Formula & Symmetry & Theory & Result \\
\hline
Ti$_9$Ta$_3$Sn$_3$C$_8$As$_3$ & Pm, no. 6 & r²SCAN & conventional cell volume (26 atoms) 365.8 Å³ \\
Sn$_6$Te$_5$ & C2/m, no. 12 & r²SCAN+rVV10 & cell volume 682.9 Å³; number of atoms in the cell 22 \\